At the DFT (r2SCAN) level, MgZrRhAl [F-43m] shows an E_hull of 53 meV per atom, a cohesion energy of 4.74 eV atom⁻¹ and a mass density of 6.13 g/cc.
At the r²SCAN+rVV10 level, Ag3CuBr6 [P21/c] shows a saturation magnetization of 0.044 T and a spin polarization P at the Fermi energy of 11 %.
According to DFT (r2SCAN), YIrB [P-6m2] has an average Bader volume of Y of 14.7 Å^3, an average Bader volume of Ir of 24.7 Å^3 and an average Bader volume of B of 10.4 Å^3.
According to r²SCAN with HSE06 band edges, F(O) in monoclinic LaTaO4 (Wyckoff 4e, x = 0.16, y = -0.01, z = 0.14) (remark: further charges may be stable) has a ZPL energy for hole capture by the 0 charge state of 4.82 eV.
According to r²SCAN+rVV10, the B1 ThSe (100)/cubic MgAg (100) interface has a separation work of 1.27 J m-2, a minimum interfacial distance of 2.74 Å and a work function difference (film minus the substrate) of -1.54 eV.
According to r²SCAN+rVV10, FeC3O3S [P-1] has a formation enthalpy of -0.66 eV atom⁻¹.
At the DFT (r2SCAN) level, Ga3Al2Bi3Sb2 [C2] ((001) in-plane biaxial strain of +0.8%) shows a lowest ω_opt(Γ) (< 0 if imaginary) of 54.74 1/cm.
According to r²SCAN+rVV10 shifted to the HSE06 gap, Na3RaAs2 [Immm] has a calculated excess of the optical onset over the energy gap of 0.09 eV, a direct absorption onset at α = 10 μm⁻¹ of 1.77 eV, a direct-transition absorption coefficient α(589 nm) of 16 per μm and an ideal PCE at 0.5 μm absorber thickness (direct transitions only) of 30.6 %.
According to hybrid DFT (HSE06), Rb2CuCoBr6 [P-1] has a calculated lowest direct bandgap of 1.76 eV.
At the DFT (r2SCAN) level, Cu4Se3 [Fd-3m] shows an absorptive part of the interband relative permittivity at 0.5 eV of 56, an absorptive part of the interband relative permittivity at 0.75 eV of 57, an absorptive part of the interband relative permittivity at 1 eV of 33, an absorptive part of the interband relative permittivity at 1.25 eV of 10, an absorptive part of the interband relative permittivity at 1.5 eV of 1.4 and an absorptive part of the interband relative permittivity at 2 eV of 0.93.
At the LAK level, TiAl2 [I41/amd] (-1.5% biaxial strain in the (001) plane) shows a near-Fermi-level density of states (DOS, window half-width ≈ 0.4 eV) of 0.400 states/eV per atom.
According to r²SCAN+rVV10, Ba2NiGe [R3m] has an absolute value of the nuclear quadrupole coupling constant of germanium of 6.59 MHz and a highest Ge NQR frequency of 1.10 MHz.
According to r²SCAN with HSE06 band edges, V(Si) in Si-I (remark: In silicon so small a cell misses the pairing of the vacancy's bonds, so +1 comes out stable, which it isn't, and in r2SCAN the levels were 0.4 eV off) has a zero-phonon transition energy for electron capture by the q = +1 defect of 0.64 eV, a relaxation energy for electron capture in charge state +1 of 0.32 eV, a mean phonon energy of the q → q − 1 electron-capture transition with q = +1 of 28 meV, a Huang–Rhys factor (lower bound) for electron capture in the +1 charge state of 11.2, a classical electron capture barrier ΔE_b (initial charge +1) of 0.08 eV and a luminescence band maximum for radiative capture of an electron by the defect with charge +1 of 0.33 eV.
According to r²SCAN with HSE06 band edges, Cl on S's site in IrPS [P213] (remark: further charges may be stable) has an unpaired electron number in the q = +1 state of 0.00 and an unpaired electron number in the q = 0 state of 1.
At the DFT (r2SCAN) level, Cl(O)–Si(Al) in α-Al2O3 [R-3c] shows a pair binding energy (energy cost of separating the pair) for (Cl(O)-Si(Al))^{••} from Cl(O)^{•} + Si(Al)^{•} of -0.45 eV and a pair binding energy (energy cost of separating the pair) for (Cl(O)-Si(Al))^{×} from Cl(O)^{•} + Si(Al)′ of 1.48 eV.
At the DFT (PBEsol) level, Sc3CrN [P-1] shows a mass density of 4.03 g/cc, an energy relative to the most stable decomposition products of 240 meV per atom and a density of states at the Fermi level of 0.90 per eV per atom.
According to r²SCAN+rVV10, the hexagonal Hf (0001)/hexagonal LaSeF (0001) interface (remark: this method failed a lab check: work of separation) has a separation work of 1.87 J m-2.
At the r²SCAN+rVV10 level, FrRb2Sb [Fm-3m] shows an average QTAIM charge of Fr of 0.63 e, an average QTAIM charge of Rb of 0.68 e and an average QTAIM charge of Sb of -1.98 e.
According to DFT (r2SCAN), Li4Al3Ge3O12I sodalite has a maximum e_33 over all directions of 0.19 C m⁻², a maximum longitudinal piezoelectric coefficient d_33* of 2.4 pC/N, a largest shear piezoelectric strain coefficient of 4.2 pC/N, an abs(d_h) of 0.0 pC/N, a piezoelectric voltage constant g_33 maximized over crystal orientation of 49.6 mV m/N and a square of the maximum thickness-mode electromechanical coupling factor of 0.7 %.
According to r²SCAN+U and HSE06, LiCrP2O7 [P21] has a frequency of the most intense IR-active phonon of 1104 1/cm, an I_IR of the strongest band of 1716 km/mol, an infrared intensity sum of 9369 km/mol and an ω_LO,max of 1262 1/cm.
At the r²SCAN+D3(BJ) level, a sheet of Mo2VSe5Te [Cm] (2 layers) shows a cleavage energy of 0.46 J m-2.
At the r²SCAN+U level, spinel CoRh2O4 shows a compression modulus of 201 GPa.
According to DFT (r2SCAN), Zr3Ti2Zn [P4/mmm] has a magnetic moment per atom of 0.00 μ_B/atom.
According to DFT (r2SCAN), YNb2N4 [Cmcm] has a magnetic moment per atom of 0.00 μ_B/atom.
According to r²SCAN+rVV10, C10H5ClO3 [P-1] has a formation enthalpy of -0.23 eV atom⁻¹.
According to hybrid DFT (HSE06), PbTi2SnO6 [Amm2] has a length of lattice vector a of 3.798 Å, a unit-cell edge length b of 7.568 Å, a c of 9.457 Å, a mass density of 6.323 g/cc, a mean nearest-neighbour (NN) spacing of 1.957 Å and a shortest Pb–X distance (X in the first shell) of 2.539 Å.
According to hybrid DFT (HSE06), Zr2In2C [R-3m] (remark: doubtful: it includes the strain energy of another functional's geometry) has a formation enthalpy of -0.66 eV atom⁻¹.
At the r²SCAN+rVV10 shifted to the HSE06 gap level, Na3CdIn3Br8 [R-3m] shows a direct absorption onset at α = 1 μm⁻¹ of 3.60 eV, a calculated excess of the optical onset over the energy gap of 0.72 eV, a direct absorption onset at α = 10 μm⁻¹ of 3.81 eV, a direct-transition absorption coefficient α(589 nm) of 0.00 per μm and an ideal PCE at 0.5 μm absorber thickness (direct transitions only) of 0.8 %.
At the B3LYP level, Th7Rh3 [P63mc] shows a length of lattice vector a of 10.162 Å and a c of 6.442 Å. Measurements on Th7Rh3 (P63mc) find a = 10.031, c = 6.287 Å (D102).
At the r²SCAN+U+rVV10 level, Cs3HgMn2Br9 [R3m] shows an atomic volume of 32.8 Å^3/atom.
At the r²SCAN+rVV10 level, Ba4PdCu [P2/m] shows a formation enthalpy of -0.16 eV atom⁻¹.
According to DFT (r2SCAN), Tl3PO4 [P63] (at 300 K) has a force from third-order IFCs as % of that from second-order IFCs at classical thermal displacements of 16.